Computed values

Q: What does r²SCAN give for Ca8Sn2Zn (space group C2/m)?
A: The elastic constant C46 is -0.8 GPa.

Q: What does r²SCAN give for La2Ir4As3P (space group P-4m2)?
A: The elastic constant C11 is 253 GPa, the elastic constant C12 is 120 GPa, the elastic constant C13 is 123 GPa, the elastic constant C33 is 270 GPa, the elastic constant C44 is 79.5 GPa and the elastic constant C66 is 78.2 GPa.